r2SCAN with spin–orbit coupling predicts that free holes in CaIrO3-type MgGeO3 has a Seebeck coefficient α for a doping density of 1e+18/cm³ at 600 K of 831 uV/K, a Seebeck coefficient α for a doping density of 1e+19/cm³ at 600 K of 633 uV/K, a Seebeck coefficient α for a doping density of 1e+20/cm³ at 600 K of 436 uV/K and a Seebeck coefficient α for a doping density of 1e+21/cm³ at 600 K of 249 uV/K.
r2SCAN with spin–orbit coupling gives conduction electrons in tetragonal Ag2TiF6 (space group P42/mnm) (remark: The electrons are so heavy that they may hop rather than move in bands, which the calculation assumes) a Seebeck coefficient α for a doping density of 1e+18/cm³ at 600 K of -791 uV/K, a Seebeck coefficient α for a doping density of 1e+19/cm³ at 600 K of -593 uV/K, a Seebeck coefficient α for a doping density of 1e+20/cm³ at 600 K of -395 uV/K and a Seebeck coefficient α for a doping density of 1e+21/cm³ at 600 K of -201 uV/K.